PBE run on hexagonal MgCu₂TiO₄ (P6̄m2, hexagonal) (remark: doubtful) finished: magnetic moment = 0.44 μB/formula unit
HSE06 run on monoclinic Al₂WO₅ (P2₁/c, monoclinic) finished: magnetic moment = 0.00 μB/formula unit
PBEsol+SOC run on rhombohedral Ir₂Cu₂Ni (R3̄m, rhombohedral) finished: magnetic moment = 0.06 μB/formula unit
SCAN+rVV10 run on EuC2 (I4/mmm) (remark: other calculations of this phase find no net moment) finished: magnetic moment = 6.78 μB/formula unit